ZrNa₂GeSe₄ (space group P2/m, #10) was studied in r²SCAN, where its electron mass (along b) equals 0.28 m_e, its electron mass (along [101]) equals 0.99 m_e and its electron mass (at 2° from [10−1]) equals 13 m_e.
Ag₅YS₄ (space group Immm, #71) was studied in r²SCAN, where its electron mass (along c) equals 0.16 m_e, its electron mass (along a) equals 0.18 m_e and its electron mass (along b) equals 0.27 m_e.
Within r²SCAN, Ta₃PuCs₂O₁₂ (space group R3̄m, #166) is found to have an electron mass (in the ab plane) of 2.6 m_e and an electron mass (along c) of 1.4 m_e.
Within r2SCAN+rVV10, Cs3AuH4 (space group Imm2) is found to have an electron mass (along b) of 0.36 m_e, an electron mass (along a) of 0.81 m_e and an electron mass (along c) of 2.3 m_e.